DFT results

Task: estimate the DFT (PBE) result for GdTeS in Cmce, no. 64.
Answer: theoretical minimum vertical gap between the valence and conduction bands 0.40 eV

Task: estimate the r2SCAN meta-GGA result for LiCaTaS4 in Pnma, no. 62.
Answer: theoretical minimum vertical gap between the valence and conduction bands 2.98 eV

Task: estimate the r2SCAN+U result for FeVF6 in R-3.
Answer: theoretical minimum vertical gap between the valence and conduction bands 1.39 eV

Q: What does HSE06 hybrid DFT give for ZnGa2SnP4 in Pm, no. 6?
A: The theoretical minimum vertical gap between the valence and conduction bands is 1.64 eV, the volumetric mass density is 4.31 g/cm³ and the energy above the convex hull of competing phases is 22 meV/atom.

Q: What does DFT (PBE) give for Zr2F7 in P21/m?
A: The theoretical minimum vertical gap between the valence and conduction bands is 0.18 eV.

Task: estimate the HSE06 hybrid DFT result for KPbCl3 in Pm-3m.
Answer: theoretical minimum vertical gap between the valence and conduction bands 2.66 eV and theoretical Eg^SOC 1.34 eV

Q: What does HSE06 hybrid DFT give for SrMg2N2 in P-3m1, no. 164?
A: The theoretical minimum vertical gap between the valence and conduction bands is 2.91 eV.

Task: estimate the HSE06 hybrid DFT result for K3O(NO2) in I4cm.
Answer: theoretical minimum vertical gap between the valence and conduction bands 1.39 eV

Task: estimate the HSE06 hybrid DFT result for M'-lutetium tantalate.
Answer: theoretical minimum vertical gap between the valence and conduction bands 6.10 eV and theoretical Eg^SOC 5.72 eV

Q: What does HSE06 hybrid DFT give for scandium aluminate (ScAlO3) in C2/m, no. 12?
A: The theoretical minimum vertical gap between the valence and conduction bands is 6.37 eV.

Q: What does HSE06 hybrid DFT give for CsPtSn in F-43m, no. 216?
A: The theoretical minimum vertical gap between the valence and conduction bands is 1.02 eV.

Task: estimate the r2SCAN+U result for CsV2P5O16 in Pc.
Answer: theoretical minimum vertical gap between the valence and conduction bands 1.67 eV

Task: estimate the HSE06 hybrid DFT result for Cd2TiO4 in Pbam, no. 55.
Answer: theoretical minimum vertical gap between the valence and conduction bands 3.10 eV, volumetric mass density 6.72 g/cm³ and energy above the convex hull of competing phases 55 meV/atom

Task: estimate the rev-vdW-DF2 result for dicalcium cuprate (Ca2CuO3) in Immm, no. 71.
Answer: theoretical minimum vertical gap between the valence and conduction bands 0.40 eV

Q: What does HSE06 hybrid DFT give for Cd2BeO3 in Cmc21, no. 36?
A: The theoretical minimum vertical gap between the valence and conduction bands is 2.40 eV, the volumetric mass density is 6.47 g/cm³ and the energy above the convex hull of competing phases is 60 meV/atom.

Q: What does HSE06 hybrid DFT give for LiBa4Sb3O12 in Im-3m, no. 229?
A: The theoretical minimum vertical gap between the valence and conduction bands is 3.58 eV.

Task: estimate the r2SCANh result for Zn2SiS4 in I-42m.
Answer: theoretical minimum vertical gap between the valence and conduction bands 4.41 eV, volumetric mass density 3.29 g/cm³ and energy above the convex hull of competing phases 6 meV/atom

Q: What does HSE06 hybrid DFT give for SrPb2(PF6)F5 in P1?
A: The theoretical minimum vertical gap between the valence and conduction bands is 6.55 eV.

Q: What does r2SCAN meta-GGA give for SrN in C2/m?
A: The theoretical minimum vertical gap between the valence and conduction bands is 0.66 eV.

Q: What does HSE06 hybrid DFT give for zinc germanium nitride (ZnGeN2) in P-4m2, no. 115?
A: The theoretical minimum vertical gap between the valence and conduction bands is 2.46 eV.
When ZnGeN2 (Pna21) is measured, the band gap is 3.2 eV.

Q: What does HSE06 hybrid DFT give for K2Cu4S3 in P63/mcm, no. 193?
A: The theoretical minimum vertical gap between the valence and conduction bands is 1.08 eV.

Task: estimate the HSE06 hybrid DFT result for RbB2F7 in C2, no. 5.
Answer: theoretical minimum vertical gap between the valence and conduction bands 10.34 eV

Q: What does HSE06 hybrid DFT give for cubic antiperovskite Ca3PbO?
A: The theoretical minimum vertical gap between the valence and conduction bands is 0.41 eV.

Task: estimate the r2SCAN meta-GGA result for Mg2VH6 in P42/mnm, no. 136.
Answer: theoretical minimum vertical gap between the valence and conduction bands 1.96 eV